Calculated properties

1. Sc3PtGaAl2SnGe (Ima2): HSE volume 18.5 Å³ per atom
2. Ta4MoAs4 (I4/m): r²SCAN volume 18.2 Å³ per atom